Calculated properties

1. La8Rh5Pd (space group I-4): r2SCAN meta-GGA first-neighbor distance r(La–Rh) 2.80 angstrom, first-neighbor distance r(La–Pd) 2.93 angstrom
2. W2NCl8 (space group P-1): r2SCAN+U+rVV10 first-neighbor distance r(W–N) 1.82 angstrom, first-neighbor distance r(W–Cl) 2.28 angstrom
3. CrCu3Au12 (space group P4/mmm): r2SCAN meta-GGA first-neighbor distance r(Cu–Au) 2.82 angstrom, nearest-neighbour spacing d(Au–Au) 2.83 angstrom, first-neighbor distance r(Cr–Au) 2.86 angstrom
4. LaZn2Al (space group Cmcm): r2SCAN meta-GGA nearest-neighbour spacing d(Zn–Zn) 2.52 angstrom, first-neighbor distance r(Zn–Al) 2.78 angstrom, first-neighbor distance r(La–Zn) 3.10 angstrom
5. KGaPu2Cl8 (space group P2/m): r2SCAN+rVV10 first-neighbor distance r(Pu–Cl) 2.84 angstrom, first-neighbor distance r(Ga–Cl) 3.06 angstrom, first-neighbor distance r(K–Cl) 3.09 angstrom
6. Cs3Cd2Br5Cl2 (space group I4/mmm): r2SCAN+rVV10 first-neighbor distance r(Cd–Cl) 2.57 angstrom, first-neighbor distance r(Cd–Br) 2.75 angstrom, first-neighbor distance r(Cs–Cl) 3.41 angstrom, first-neighbor distance r(Cs–Br) 3.67 angstrom
7. Fr2NaGdBr6 (space group Fm-3m): r2SCAN+rVV10 first-neighbor distance r(Gd–Br) 2.80 angstrom, first-neighbor distance r(Na–Br) 2.85 angstrom, first-neighbor distance r(Fr–Br) 4.00 angstrom
8. Cu7Zn4Al (space group P-1): r2SCAN meta-GGA first-neighbor distance r(Cu–Zn) 2.52 angstrom, first-neighbor distance r(Cu–Al) 2.55 angstrom
9. CaAg10Al2 (space group Fmmm): r2SCAN meta-GGA first-neighbor distance r(Ag–Al) 2.69 angstrom, nearest-neighbour spacing d(Ag–Ag) 2.70 angstrom, first-neighbor distance r(Ca–Ag) 3.28 angstrom
10. MgZrIn2 (space group I4/mmm): r2SCAN meta-GGA nearest-neighbour spacing d(In–In) 3.02 angstrom, nearest-neighbour spacing d(Mg–Mg) 3.02 angstrom, first-neighbor distance r(Zr–In) 3.03 angstrom
11. PrAgAs2 (space group Pnma): r2SCAN meta-GGA nearest-neighbour spacing d(As–As) 2.58 angstrom, first-neighbor distance r(Ag–As) 2.76 angstrom, first-neighbor distance r(Pr–As) 3.06 angstrom
12. La12Y3Sc (space group P4/mmm): r2SCAN meta-GGA nearest-neighbour spacing d(La–La) 3.68 angstrom, first-neighbor distance r(La–Sc) 3.68 angstrom, first-neighbor distance r(La–Y) 3.74 angstrom
13. NdMn12 (space group I-4m2): r2SCAN meta-GGA nearest-neighbour spacing d(Mn–Mn) 2.53 angstrom, first-neighbor distance r(Nd–Mn) 3.19 angstrom
14. Rb2HgBr (space group Cmcm): r2SCAN+rVV10 nearest-neighbour spacing d(Hg–Hg) 2.95 angstrom, first-neighbor distance r(Rb–Br) 3.38 angstrom
15. RbCaSbCl6 (space group P312): r2SCAN+rVV10 first-neighbor distance r(Sb–Cl) 2.66 angstrom, first-neighbor distance r(Ca–Cl) 2.73 angstrom, first-neighbor distance r(Rb–Cl) 3.24 angstrom
16. Sc8CP3Te3 (space group R-3m): r2SCAN meta-GGA first-neighbor distance r(Sc–C) 2.32 angstrom, first-neighbor distance r(Sc–P) 2.57 angstrom, first-neighbor distance r(Sc–Te) 2.96 angstrom
17. Ba2Eu3Cu2Mn2O12 (space group I4/mmm): r2SCAN+U first-neighbor distance r(Mn–O) 1.83 angstrom, first-neighbor distance r(Cu–O) 1.94 angstrom, first-neighbor distance r(Eu–O) 2.32 angstrom, first-neighbor distance r(Ba–O) 2.75 angstrom
18. Ba2IBrF2 (space group P4mm): r2SCAN+rVV10 first-neighbor distance r(Ba–F) 2.64 angstrom, first-neighbor distance r(Ba–Br) 3.42 angstrom, first-neighbor distance r(Ba–I) 3.55 angstrom
19. AgHgBr4 (space group C2/m): r2SCAN+rVV10 first-neighbor distance r(Ag–Br) 2.64 angstrom, first-neighbor distance r(Hg–Br) 2.71 angstrom
20. In2AlF5 (space group C2/c): r2SCAN+rVV10 first-neighbor distance r(Al–F) 1.78 angstrom, first-neighbor distance r(In–F) 2.31 angstrom
21. Ca3Al2Ge3 (space group Pnma): r2SCAN meta-GGA first-neighbor distance r(Al–Ge) 2.54 angstrom, first-neighbor distance r(Ca–Ge) 3.00 angstrom
22. La3MgIn (space group Cmcm): r2SCAN meta-GGA first-neighbor distance r(La–Mg) 3.41 angstrom, first-neighbor distance r(La–In) 3.42 angstrom
23. HfPd (space group Pm-3m): r2SCAN meta-GGA first-neighbor distance r(Hf–Pd) 2.87 angstrom
24. Na2MgSiO4 (space group Pna2_1): r2SCAN meta-GGA first-neighbor distance r(Si–O) 1.64 angstrom, first-neighbor distance r(Mg–O) 1.93 angstrom, first-neighbor distance r(Na–O) 2.25 angstrom